With r2SCAN, we obtain for Al3AsSb2 (space group Imm2) (at 1.5 GPa) a theoretical band gap of 1.29 eV.
Calculations on RbAg(NO3)2 (space group P21/c) with r2SCAN yield a theoretical band gap of 2.91 eV.
With LDA, we obtain for MgCuAgZn6 (space group Cm) a theoretical band gap of 0.00 eV.
With r2SCAN, we obtain for a B8 aluminum phosphide(11-20) slab (10.7 Å thick film) a theoretical band gap of 0.00 eV. As measured, bulk AlP (zincblende, F-43m) has a band gap of 2.42 eV (300 K, indirect).
Calculations on Mg2SeS (space group P-4m2) (-3% uniaxial strain along [100], other dimensions held) with r2SCAN yield a theoretical band gap of 3.43 eV.
Calculations on Ba3Sc4O9 (space group R-3m) with HSE06 yield a theoretical band gap of 4.95 eV.
Calculations on Li4Ga4S4TeSe3 (space group P1) with B3LYP+SOC yield a theoretical band gap of 3.50 eV.
With revM11, we obtain for Rb2Al2As2O (space group C2/m) a theoretical band gap of 6.72 eV.
Calculations on Cs2NaMnH6 (space group P-3m1) ((0001) in-plane biaxial strain of +1.5%) with PBEsol+DMFT yield a theoretical band gap of 0.69 eV.
Calculations on Li2USnCl8 (space group P-1) with HSE06 yield a theoretical band gap of 2.72 eV.
Calculations on Ba3In2Al2 (space group C2/m) with r2SCAN yield a theoretical band gap of 0.00 eV.
Calculations on Zn3Al2S6 (space group R3) with HSE06 yield a theoretical band gap of 3.71 eV.
With HSE06, we obtain for C10H10Cl2N2S2Zn (space group C2/c) a theoretical band gap of 3.29 eV.
Calculations on SiTe (space group Cmc21) with G0W0 with spin-orbit coupling yield a theoretical band gap of 1.13 eV. In the lab, SiTe (amorphous) shows an optical gap of 1.24 eV (mobility edge to mobility edge transition, pump-probe reflectivity).
Calculations on Fr2NaScF6 (space group Fm-3m) with HSE06 yield a theoretical band gap of 8.74 eV.
Calculations on ZnAl4As4S (space group R3m) ((0001) in-plane biaxial strain of -3.6%) with GW (G₀W₀@r2SCAN) yield a theoretical band gap of 1.80 eV.
With r2SCAN, we obtain for Sc3Cu4Zn2 (space group C2/m) a theoretical band gap of 0.00 eV.
Calculations on Ge2SiC (space group Pmm2) ((001) in-plane biaxial strain of -1.5%) with HSE06 yield a theoretical band gap of 0.00 eV.
Calculations on FeAs4 (space group C2221) with HSE06 yield a theoretical band gap of 1.50 eV.
With HSE06, we obtain for defect chalcopyrite cadmium gallium telluride (same cell size and shape as MgGa2Te4) a theoretical band gap of 1.95 eV.
Calculations on HfTiS3Se (space group Pm) ((100) in-plane biaxial strain of +1.5%) with HSE12 yield a theoretical band gap of 1.23 eV.
With HSE06, we obtain for LaP3O9·3H2O (space group P-6) a theoretical band gap of 7.49 eV.
Calculations on Ga4AlP2As3 (space group Imm2) ((010) in-plane biaxial strain of +2.4%) with HSE06 yield a theoretical band gap of 1.63 eV.
Calculations on SrMoO4 (space group R-3m) (on the lattice of SrUO4) with HSE06 yield a theoretical band gap of 0.98 eV.
Calculations on In4BAs2PSb2 (space group Cm) with HSE06 yield a theoretical band gap of 0.39 eV.
With HSE06, we obtain for GaAl2Te3 (space group C2/m) a theoretical band gap of 1.99 eV.
Calculations on Pd (space group Fm-3m) (+0.8% uniaxial strain along [111]) with PBEsol+DMFT yield a theoretical band gap of 0.00 eV. In experiments on unstrained Pd (Fm-3m), the band gap is 0 eV (a metal, no gap).
Calculations on Sr2InAlTe5 (space group Cmc21) with HSE06 yield a theoretical band gap of 1.26 eV.
With GW (G₀W₀@r2SCAN), we obtain for PbZn16Ti7O32 (space group C2) (start: r²SCAN) a theoretical band gap of 4.40 eV.
Calculations on In2TeSeH2 (space group P-6m2) with HSE06 yield a theoretical band gap of 0.00 eV.
With G₀W₀@r2SCAN, plus r2SCAN's shift by spin-orbit coupling, we obtain for K3NaSn3Se8 (space group P4/nbm) (cell and ions relaxed in r2SCAN+rVV10) a theoretical band gap of 2.86 eV. Experiment gives K3NaSn3Se8 (tetragonal) a band gap of 2.2 eV.
Calculations on K2SBr6 (space group Fm-3m) with r2SCAN yield a theoretical band gap of 1.49 eV.